Q: What does r²SCAN+rVV10 give for CsCuHgSe2 (space group #67)?
A: The volume is 29 Å³ per atom.